Computed values

According to LAK, RhRu (P-6m2) has a volume of the conventional unit cell of 28.55 Å³ and a number of atoms in the cell of 2.

According to PET-MAD-S 1.6+D3(BJ) (machine-learned potential), ZnHg3Se2Te2 (Amm2) has a volume of the conventional unit cell of 481.9 Å³ and a number of atoms in the cell of 16.

At the PET-MAD-S 1.6 (machine-learned potential) level, ZnHgBe2Te4 (P3m1) shows a volume of the conventional unit cell of 217.3 Å³ and a number of formula units Z of 1.

At the PET-OMat-S (machine-learned potential) level, AlCuSTe (I212121) shows a volume of the conventional unit cell of 368.3 Å³ and a number of formula units Z of 4.

According to PET-OMAD-S (machine-learned potential), Ta2CN (P4/mmm) has a volume of the conventional unit cell (Z = 1) of 42.76 Å³.

According to SevenNet-0 (machine-learned potential), GaFe3Ti2 (P63/mmc) has a volume of the conventional unit cell of 158.6 Å³ and a number of atoms in the cell of 12.

At the SevenNet-0 (machine-learned potential) level, Zn3Mg5O8 (R3m) shows a volume of the conventional unit cell (hexagonal axes) of 475.4 Å³, a number of formula units Z of 3 and a volume per atom of 9.905 Å³.

At the DFT-HSE06 level, Zr2CaSrN4 (P4mm) shows a volume of the conventional unit cell of 131.4 Å³, a number of formula units Z of 1 and a volume per atom of 16.42 Å³.

According to r²SCAN+rVV10, Cs2Be17NiHf18Te18 (C2) has a volume of the conventional unit cell (Z = 2) of 2782 Å³.

At the MACE-MPA-0 (machine-learned potential) level, alpha-lead difluoride shows a volume of the conventional unit cell (12 atoms) of 202.6 Å³.

According to r²SCAN+rVV10, caesium tin bromide (CsSnBr3) (Pna21) has a volume of the conventional unit cell of 759.4 Å³, a number of atoms in the cell of 20 and a volume per atom of 37.97 Å³.

According to DFT-r2SCAN, K3Rb3OSe2 (Fmm2) has a volume of the conventional unit cell (36 atoms) of 1127 Å³.